Tl3NbS4 [I-43m]
functional: r2SCAN+rVV10
bulk modulus B: 28 GPa

NbRuB [Pmma], (311) slab
functional: DFT (r2SCAN)
E_vac − EF: 4.48 eV

SrZn3Sn3 [R-3m]
functional: DFT (r2SCAN)
Im ε_inter at ħω = 0.5 eV: 111
Im ε_inter at ħω = 0.75 eV: 56
Im ε_inter at ħω = 1 eV: 32
Im ε_inter at ħω = 1.25 eV: 21
Im ε_inter at ħω = 1.5 eV: 21
Im ε_inter at ħω = 2 eV: 21

Rb2KIF6 [P-1]
functional: DFT (r2SCAN)
computed VBM–CBM gap: 3.73 eV

Nb5Si3 on Si(111)
functional: r2SCAN with HSE06 band edges
remark: this method failed its lab check
electron injection barrier: 0.34 eV
hole injection barrier: 0.78 eV

Cs6MoP4 [P63mc]
functional: r2SCAN+rVV10
energy separation ΔE to the next valence band: 0.27 eV

berthierite (FeSb2S4)
functional: r2SCAN, with HSE06's ε∞
highest phonon frequency at Γ with the non-analytical term correction: 354 cm⁻¹
Δn(0): 3.78

Sr2CrAmO6 [P2_1/c]
functional: r2SCAN+U shifted to the HSE06 gap
refractive index at 589 nm at 59° to the c axis: 3.36
n(589 nm) at 24° from the a axis: 3.42
refractive index at 589 nm for light polarized along b: 3.46

Ti6MoZn5 [Cmmm]
functional: DFT (r2SCAN)
plasma energy: 2.49 eV
Fermi-surface rms average of vF: 2.12 ×10⁵ m/s
ρ0 × λ: 17.7 ×10⁻¹⁶ Ω m²
ωp,min: 1.84 eV
largest intraband plasma frequency: 2.95 eV
resistivity × MFP along the best axis: 12.9 ×10⁻¹⁶ Ω m²

RbYTe4 [P4/nbm]
functional: r2SCAN+rVV10
computed minimum direct band gap: 1.19 eV
computed band-gap energy (incl. SOC): 0.31 eV

Mn7CrO16 [P2/m]
functional: r2SCAN+U
distance to the convex hull: 93 meV per atom
mass density: 4.35 g/cm3

anti-Th3P4-type Tb4Bi3
functional: r2SCAN+rVV10
remark: 4f levels left out
DOS at EF with SOC: 0.59 per eV per atom

L10 FeNi
functional: DFT (r2SCAN)
site magnetic moment (max.): 2.95 μ_B
saturation magnetisation μ_0M_s: 1.85 T
Fermi-level spin polarization magnitude: 55 %
FM stabilisation energy against the most favourable competing order: 137 meV per magnetic atom
measured: Fe0.5Ni0.5 (alloy, Fm-3m): ordered moment = 2.54 μB (single crystal, for Fe, 300 K, disordered, neutron scattering); FeNi (fcc, Fm-3m): saturation magnetisation = 1.6 T

a-SiSe (atomic ratio Si:Se = 35:65)
functional: r2SCAN with HSE06's shift
remark: a learned potential made the glass
refractive index at 1550 nm: 2.145

pyrochlore erbium ruthenate
functional: DFT (r2SCAN)
bulk modulus B: 216 GPa

AcNiZn2 [Cmcm]
functional: DFT (r2SCAN)
cell volume per atom: 20.0 Å^3/atom